Computed values

SiC(110) (F-43m)/perovskite CaSnO3(100) stack
functional: r²SCAN+rVV10 with HSE06 band edges
valence band step from CaSnO3 to SiC: 2.48 eV
conduction band step from CaSnO3 to SiC: 0.498 eV

CaRuBN in P4/nmm, (100) face, 3.6 Å thick layer
functional: v2-sregTM
density of states N(E) averaged over approximately E_F ± 0.2 eV: 1.184 states/eV per atom

LaCrTeO6 in P-31c
functional: r²SCAN+U
average linear CTE at 200 K: 2.4 ppm/K
average linear CTE at 300 K: 3.6 ppm/K
average linear CTE at 400 K: 4.2 ppm/K
average linear CTE at 500 K: 4.6 ppm/K
average linear CTE at 700 K: 5.0 ppm/K
average linear CTE at 1000 K: 5.2 ppm/K

Fe11Si5 in Pm-3m
functional: HSE06 hybrid DFT
magnetic moment per atom: 1.8 μB per atom

V2CPb in P6_3/mmc, fixed V2CSn cell
functional: PET-OMat-S (machine-learned potential)
lowest zone-center optical phonon frequency (negative if imaginary): 54.90 cm^-1

RuRh5Al6 in Immm
functional: r²SCAN+D3(BJ)-ATM
density of states N(E) averaged over approximately E_F ± 0.4 eV: 0.167 states/eV per atom

Sr6YGa(BO3)6 in R-3, 600 K
functional: r2SCAN meta-GGA
phonon thermal conductivity (κ_ph): 1.4 W/mK
isotopically pure κ_ph: 1.4 W/mK
lattice thermal conductivity at a grain size of 100 nm: 1.3 W/mK
lattice thermal diffusivity: 0.46 mm²/s
isochoric volumetric heat capacity: 2.93 MJ/(m³ K)
C_v-weighted anharmonic phonon linewidth as % of frequency: 5.4

Pb2UF8 in I4/mmm
functional: r²SCAN+U
closest U–F contact distance: 2.30 Å
closest Pb–F contact distance: 2.56 Å

LaNi2P2 in P4/nmm
functional: r2SCAN meta-GGA
electronic density of states at the Fermi level N(E_F): 0.40 per eV per atom

TeSe3O8 in Pm, under uniaxial strain of +1% in the [010] direction
functional: DD-r²SCANH
calculated smallest direct gap: 5.660 eV
median of the energy distribution of optical transitions: 9.073 eV

tetragonal AlInAs2(100) [zincblende (110)] with a η′-Cu6Sn5(100) overlayer
functional: r²SCAN+rVV10 with HSE06 band edges
remark: this method failed a lab check: a barrier's change between two metals on one substrate
Schottky barrier to the conduction band: 0.58 eV
Schottky barrier to the valence band: 0.82 eV

Ruddlesden–Popper NaSmTiO4 in P4/nmm
functional: r2SCAN meta-GGA
remark: 4f levels left out
energy above the convex hull: 9 meV per atom
density ρ: 5.35 g/cm³